Compound  Symmetry  Method  Remark  Total magnetic moment per formula unit [μB]
D022 VPt3  No. 139  PW91  other calculations of this phase find no net moment  0.54